According to r2SCAN+rVV10, Cs₃IrSn₁₂ (Fm3̄) has a total magnetic moment of 0.00 μB per formula unit.
At the r2SCAN+rVV10 level, Tl₄SnSe₂S₂ (P1̄) shows a total magnetic moment of 0.00 μB per formula unit.